Calculated properties

Calculations on Mn2ZnGa [I4/mmm] with HISS yield a magnetic moment of 0.00 μB/formula unit.

Calculations on TlInSi$_{2}$Se$_{6}$ [I4/mcm, no. 140] with r²SCAN+rVV10 yield a magnetic moment of 0.00 μB/formula unit.

Calculations on NaCa$_{2}$PuTe$_{4}$ [P2/m, no. 10] with r²SCAN+rVV10 yield a magnetic moment of 0.00 μB/formula unit.

With r²SCAN, we obtain for Ba$_{2}$Zr$_{3}$MoF$_{20}$ [P1, no. 1] (remark: the magnetic order is undecided) a magnetic moment of 2.00 μB/formula unit.